Calculated properties

Sc3Mg in #194
functional: r²SCAN
real part ε1 of the complex permittivity for 633 nm light: 0.13
absorptive part ε2 of the complex permittivity for 633 nm light: 14